DFT results

Task: estimate the DFT (r2SCAN) result for L12 Al3Ti (space group Pm-3m) (-3% uniaxial strain along [110], other dimensions held).
Answer: avg. NN distance r_NN 2.712 Å, minimum first-shell coordination distance d_min of Al 2.712 Å and longest center-to-vertex distance in the Al coordination polyhedron 2.796 Å

Task: estimate the DFT (PBEsol) result for PbSe3Te2Zn4 (space group Cm) (on the lattice of PbCd4Te2Se3).
Answer: avg. NN distance r_NN 2.630 Å and ⟨d_NN⟩ (Zn site, 4-fold coordination) 2.678 Å

Q: What does DFT (r2SCAN) give for CuLaTe (space group P4/nmm) (on the lattice of LaAuTe)?
A: The avg. NN distance r_NN is 3.197 Å and the ⟨d_NN⟩ (Cu site, 8-fold coordination) is 3.168 Å.

Task: estimate the DFT (r2SCAN) result for the (010) surface of Ni2Zr3Ge4 (space group C2/m) (6.0 Å film).
Answer: avg. NN distance r_NN 2.474 Å, extent of the slab's atomic coordinates along the surface normal 4.335 Å and shortest interatomic distance 2.244 Å

Task: estimate the DFT (PBEsol) result for a (110) film of CaCuBi (about 9 Å thick, with Ba for the outermost Ca).
Answer: avg. NN distance r_NN 2.783 Å, height difference Δz between the highest and lowest atoms 8.095 Å and separation between a replacement atom and the closest atom in the rest of the thin film 3.100 Å

Task: estimate the DFT (r2SCAN) result for Br4ITl5 (space group C2/m) (+3% biaxial strain in the (001) plane, other dimensions held).
Answer: avg. NN distance r_NN 3.371 Å, minimum first-shell coordination distance d_min of Tl 3.338 Å and longest center-to-vertex distance in the Tl coordination polyhedron 3.583 Å

Q: What does hybrid DFT (HSE06) give for a (100) slab of GeHfO4 (space group P-42_1m) (9.2 Å film)?
A: The avg. NN distance r_NN is 1.840 Å, the extent of the slab's atomic coordinates along the surface normal is 8.947 Å and the shortest interatomic distance is 1.726 Å.

Task: estimate the DFT (r2SCAN) result for Br5CsSn2 (space group I4/mcm) (+3% uniaxial strain along [110], other dimensions held).
Answer: avg. NN distance r_NN 2.892 Å, minimum first-shell coordination distance d_min of Br 2.703 Å and longest center-to-vertex distance in the Br coordination polyhedron 3.207 Å

Q: What does DFT (r2SCAN) give for BiMg2SbSr (space group P3m1) (on the lattice of BaMg2SbBi)?
A: The avg. NN distance r_NN is 3.062 Å and the ⟨d_NN⟩ (Sr site, 6-fold coordination) is 3.523 Å.

Task: estimate the DFT (r2SCAN) result for a (10-10) slab of PTe2Y3 (space group P-3m1) (7.1 Å film).
Answer: avg. NN distance r_NN 2.864 Å, extent of the slab's atomic coordinates along the surface normal 6.454 Å and shortest interatomic distance 2.731 Å

Q: What does DFT (r2SCAN) give for Ni4W (space group R-3m) (on the lattice of WPd4)?
A: The avg. NN distance r_NN is 2.701 Å and the ⟨d_NN⟩ (Ni site, 12-fold coordination) is 2.774 Å.

Task: estimate the DFT (r2SCAN) result for Ir3Si2 (space group P-3m1) (+2% biaxial strain in the (0001) plane, other dimensions held).
Answer: avg. NN distance r_NN 2.455 Å, minimum first-shell coordination distance d_min of Si 2.425 Å and longest center-to-vertex distance in the Si coordination polyhedron 2.726 Å